triclinic V$_2$Mo$_2$O$_{11}$ [#1] | r2SCAN+rVV10 | volume of the conventional unit cell (30 atoms) 382.2 Å³
monoclinic Ni$_5$Sb$_2$ [#12] | r2SCAN | volume of the conventional unit cell 372.1 Å³ | number of formula units Z 4
B2In2PAs3 [Cm] | PBEsol | volume of the conventional unit cell (16 atoms) 313.7 Å³
orthorhombic Ba$_2$Y$_3$Si$_2$O$_8$F$_5$ [#32] | r2SCAN | volume of the conventional unit cell 572.0 Å³ | number of formula units Z 2
tetragonal NdHoNi$_2$O$_6$ [#123] | PBE+U | volume of the conventional unit cell 108.5 Å³ | number of atoms in the cell 10 | volume per atom 10.85 Å³
orthorhombic YAlN$_2$ [#59] | MACE-MPA-0 (machine-learned potential) | volume of the conventional unit cell 94.18 Å³ | number of atoms in the cell 8
orthorhombic HgCdSSe [#25] | PBE | volume of the conventional unit cell 113.6 Å³ | number of formula units Z 1
chalcopyrite CuGaSe2 [I-42d] | B3LYP | volume of the conventional unit cell 372.8 Å³ | number of atoms in the cell 16 | volume per atom 23.30 Å³
CsCdAl2P3 [Ama2] | r2SCAN | volume of the conventional unit cell (Z = 4) 682.4 Å³ | volume per atom 24.37 Å³
orthorhombic HfTaSi$_4$ [#51] | LDA | volume of the conventional unit cell (Z = 2) 180.2 Å³
monoclinic Ru$_2$CuAl [#10] | r2SCAN | volume of the conventional unit cell (Z = 1) 53.07 Å³
hexagonal close-packed magnesium | PET-OMAD-S (machine-learned potential) | volume of the conventional unit cell (2 atoms) 44.83 Å³
YbTaO4 [I41/amd] | r2SCAN | volume of the conventional unit cell 336.4 Å³ | number of formula units Z 4 | volume per atom 14.02 Å³
monoclinic BeCdSeTe [#9] | PBEsol | volume of the conventional unit cell 389.9 Å³ | number of atoms in the cell 16
rhombohedral Mg$_2$Cd$_3$SeTe$_4$ [#160] | PET-OMAD-S+D3(BJ) (machine-learned potential) | volume of the conventional unit cell (hexagonal axes) 939.7 Å³ | number of formula units Z 3
NaLaSiO4 [Pnma] | r2SCAN | volume of the conventional unit cell 372.1 Å³ | number of atoms in the cell 28